First-principles data

HSE06 predicts that Pu3HgNa4S8 (R-3m) has a calculated band gap in one spin channel of 2.00 eV. HSE06 predicts that CrInBr2Cl (P4/mmm) has a calculated band gap in one spin channel of 3.42 eV.